crystal & space group & method & unit cell volume [Å³] & number of formula units Z & volume per atom [Å³] \\
\hline
YNi2Zn3 & P6/mmm & r2SCAN & 90.24 & 1 & 15.04 \\